Calculated properties

Compound; Symmetry; Case; Method; Remark; Result
Ac₄N₃(0001) surface; #166; -; r2SCAN; -; work function 3.5 eV
chalcopyrite CdSiAs₂; -; -; full matrix elements in PBEsol, on HSE06's bands; -; electron mobility from full matrix elements 4400 cm²/(V s)
In₂ZnSe₂S₂; #1; sulfur monovacancy (V_S), site 1a at 0.62 0.09 0.75, in the growth that favours it most; r2SCAN+rVV10 with HSE06 band edges; -; "formation energy with Fermi level at valence band top (charge +2) 0.30 eV; formation energy with Fermi level at valence band top (charge +1) 1.18 eV; formation energy with Fermi level at valence band top (charge 0) 1.39 eV; formation energy with Fermi level at valence band top (charge -1) 3.67 eV; formation energy with Fermi level at valence band top (charge -2) 5.94 eV"
In₅RhU; #123; -; r2SCAN; -; sizes of spin moments (with spin-orbit coupling, U) 2.45 μB
TiRuNi2Si5; P3m1; -; r2SCAN; -; density of states within about 0.2 eV of the Fermi level 0.283 states/eV per atom
Zn₇Mo; #225; -; r2SCAN; -; "mean Bader charge (Mo) 0.15 e; mean Bader charge (Zn) -0.02 e"
Ba2Lu2O5; Ima2; -; r2SCAN+D3(BJ)-ATM; -; mean electron mass 0.53 electron masses
Ag₃CrP₂O₈; #12; -; r2SCAN+U and HSE06; has imaginary modes; "electronic permittivity 3.71; refractive index 1.93; birefringence 0.041; reflectance below the gap 0.100; electronic polarisability 18.8 Å³ per formula unit; highest polar longitudinal frequency 1173 cm-1"
I4/mmm In(001) on Pbca HfO2(010); -; -; r2SCAN+rVV10 with HSE06 band edges; this method failed a lab check: a barrier's change between two metals on one substrate; "electron barrier 1.44 eV; hole barrier 4.57 eV"
RbMn(CN)3; P21/c; -; r2SCAN; -; "bulk over shear modulus 2.30; longitudinal sound speed 3.99 km/s; transverse sound speed 2.09 km/s; mean sound speed 2.34 km/s; Debye temperature 272 K; minimum lattice thermal conductivity 0.70 W/(m K)"
Bi7Ta3O18; P1; N on O's site, site 1a at 0.12 0.51 0.43; r2SCAN with HSE06 band edges; -; "zero phonon line (electron capture at charge 0) 2.84 eV; relaxation energy (electron capture at charge 0) 0.98 eV; mean phonon energy (electron capture at charge 0) 46 meV; classical barrier to nonradiative capture (electron capture at charge 0) 0.88 eV; emission peak if radiative (electron capture at charge 0) 1.86 eV; emission width at 300 K (electron capture at charge 0) 0.59 eV"
ZnCr2O7; P21; -; r2SCAN; -; "mean Bader charge (Zn) 1.45 e; mean Bader charge (Cr) 2.21 e; mean Bader charge (O) -0.84 e"
MoCa₃N₄; #31; -; r2SCAN; -; "elastic constant (C11) 145 GPa; elastic constant (C12) 102 GPa; elastic constant (C13) 68.6 GPa; elastic constant (C22) 148 GPa; elastic constant (C23) 66.2 GPa; elastic constant (C33) 86.5 GPa"
CuNiHf; #63; -; r2SCAN; -; "field gradient Vzz (Hf) 7.44 ×10²¹ V/m²; field gradient's asymmetry (Hf) 0.60; quadrupole coupling size (Hf) 606 MHz; highest NQR line (Hf) 125 MHz; field gradient Vzz (Ni) 2.21 ×10²¹ V/m²; field gradient's asymmetry (Ni) 0.70"
Ta3In; P4/mmm; +1.2% biaxial strain in the (100) plane; mBEEF; -; "density of states within about 0.2 eV of the Fermi level 0.525 states/eV per atom; mean Fermi velocity 3.673 10⁵ m/s; energy relative to the unstrained cell 3.479 meV/atom; mean in-plane stress, positive in tension 2.683 GPa"
CdAlSbSe; R3m; -2% biaxial strain in the (0001) plane; CAM-B3LYP; -; lowest optical phonon at the zone centre (negative if imaginary) 51.25 cm⁻¹